Calculated properties

Crystal; Method; Remark; Result
glassy Hf-Al-O-N (cation ratio Hf:Al = 90:10, N/(N+O) = 0.45); r2SCAN+rVV10; a learned potential made the glass; "harmonic heat capacity (500 K) 0.305 J/(g K); harmonic heat capacity (600 K) 0.316 J/(g K)"
amorphous B40Mo31W19Si10; DFT-r2SCAN; a learned potential made the glass; "harmonic heat capacity (500 K) 0.314 J/(g K); harmonic heat capacity (600 K) 0.323 J/(g K)"
glassy zirconium germanium tellurium oxide (Zr0.77Ge0.05Te0.18O2); r2SCAN+rVV10; a learned potential made the glass; "harmonic heat capacity (500 K) 0.519 J/(g K); harmonic heat capacity (600 K) 0.537 J/(g K)"
glassy As–Te (31 at.% As and 69 at.% Te); r2SCAN+rVV10; a learned potential made the glass; "harmonic heat capacity (500 K) 0.222 J/(g K); harmonic heat capacity (600 K) 0.223 J/(g K)"
amorphous In52Sn48 oxide; r2SCAN+rVV10; a learned potential made the glass; "harmonic heat capacity (500 K) 0.426 J/(g K); harmonic heat capacity (600 K) 0.439 J/(g K)"
amorphous Zr60La40 oxide; r2SCAN+rVV10; a learned potential made the glass; "harmonic heat capacity (100 K) 0.176 J/(g K); harmonic heat capacity (150 K) 0.262 J/(g K); harmonic heat capacity (200 K) 0.325 J/(g K); harmonic heat capacity (250 K) 0.369 J/(g K); harmonic heat capacity (300 K) 0.400 J/(g K); harmonic heat capacity (400 K) 0.438 J/(g K)"
amorphous Fe62B17Co14Ni7; DFT-r2SCAN; a learned potential made the glass; "harmonic heat capacity (100 K) 0.233 J/(g K); harmonic heat capacity (150 K) 0.330 J/(g K); harmonic heat capacity (200 K) 0.386 J/(g K); harmonic heat capacity (250 K) 0.421 J/(g K); harmonic heat capacity (300 K) 0.443 J/(g K); harmonic heat capacity (400 K) 0.468 J/(g K)"
amorphous Ga29Ge13Se58; r2SCAN+rVV10; a learned potential made the glass; "harmonic heat capacity (500 K) 0.324 J/(g K); harmonic heat capacity (600 K) 0.326 J/(g K)"
glassy HfTiYOx (Hf:Ti:Y = 55:30:15); r2SCAN+rVV10; a learned potential made the glass; "harmonic heat capacity (500 K) 0.415 J/(g K); harmonic heat capacity (600 K) 0.429 J/(g K)"
glassy AsTeSe (atomic ratio As:Te:Se = 30:20:50); r2SCAN+rVV10; a learned potential made the glass; "harmonic heat capacity (500 K) 0.281 J/(g K); harmonic heat capacity (600 K) 0.282 J/(g K)"
glassy La-Si-O-N (cation ratio La:Si = 88:12, N/(N+O) = 0.18); r2SCAN+rVV10; a learned potential made the glass; "harmonic heat capacity (100 K) 0.176 J/(g K); harmonic heat capacity (150 K) 0.243 J/(g K); harmonic heat capacity (200 K) 0.288 J/(g K); harmonic heat capacity (250 K) 0.318 J/(g K); harmonic heat capacity (300 K) 0.338 J/(g K); harmonic heat capacity (400 K) 0.364 J/(g K)"
glassy Si0.586C0.241N0.172:H (13 at.% H, 2.253 g/cm3); r2SCAN+rVV10; a learned potential made the glass; "harmonic heat capacity (500 K) 1.02 J/(g K); harmonic heat capacity (600 K) 1.09 J/(g K)"
amorphous Co69B31; DFT-r2SCAN; a learned potential made the glass; "harmonic heat capacity (500 K) 0.524 J/(g K); harmonic heat capacity (600 K) 0.536 J/(g K)"
glassy Sb–Te–S (33 at.% Sb, 31 at.% Te and 36 at.% S); r2SCAN+rVV10; a learned potential made the glass; "harmonic heat capacity (500 K) 0.268 J/(g K); harmonic heat capacity (600 K) 0.270 J/(g K)"
melt-quenched amorphous Ni–Ta–Al–P (80 at.% Ni, 9 at.% Ta, 5 at.% Al and 6 at.% P); DFT-r2SCAN; "a learned potential made the glass; some cells are partly ordered"; "harmonic heat capacity (100 K) 0.205 J/(g K); harmonic heat capacity (150 K) 0.274 J/(g K); harmonic heat capacity (200 K) 0.311 J/(g K); harmonic heat capacity (250 K) 0.331 J/(g K); harmonic heat capacity (300 K) 0.344 J/(g K); harmonic heat capacity (400 K) 0.357 J/(g K)"
melt-quenched amorphous Fe–Co–W–B (61 at.% Fe, 19 at.% Co, 5 at.% W and 15 at.% B); DFT-r2SCAN; a learned potential made the glass; "harmonic heat capacity (100 K) 0.213 J/(g K); harmonic heat capacity (150 K) 0.295 J/(g K); harmonic heat capacity (200 K) 0.342 J/(g K); harmonic heat capacity (250 K) 0.372 J/(g K); harmonic heat capacity (300 K) 0.390 J/(g K); harmonic heat capacity (400 K) 0.412 J/(g K)"